Computed values

Calculations on the IrSi/AlGaN2(0001) contact with r²SCAN with HSE06 band edges (remark: this method failed its lab check) yield a p-type Schottky barrier of 3.67 eV.
With r²SCAN with hybrid band edges, we obtain for a-Zr0.8Si0.2O2/GaN (remark: a learned potential made the glass) a VBO (barrier for holes) of 1.176 eV.
Calculations on the interface between Co3Nb and a-ZrO2 with r²SCAN with HSE06 band edges (remark: a learned potential made the glass; doubtful) yield a p-type Schottky barrier of 3.676 eV.
Calculations on the interface between CdTi and a-ZrO2 with r²SCAN with HSE06 band edges (remark: a learned potential made the glass; doubtful) yield a p-type Schottky barrier of 4.176 eV.
With r²SCAN with hybrid band edges, we obtain for a-Al0.8In0.2O1.5/GaN (remark: a learned potential made the glass) a VBO (barrier for holes) of 1.438 eV.
With r²SCAN with HSE06 band edges, we obtain for the interface between ReRu and a-HfSiO4 (remark: a learned potential made the glass; doubtful) a p-type Schottky barrier of 4.359 eV.
Calculations on a-Al0.6Ti0.4O1.7/GaN with r²SCAN with hybrid band edges (remark: a learned potential made the glass) yield a VBO (barrier for holes) of 1.17 eV.
With r²SCAN with HSE06 band edges, we obtain for the interface between Tl3Ag and a-Al2O3 (remark: a learned potential made the glass; doubtful) a p-type Schottky barrier of 4.458 eV.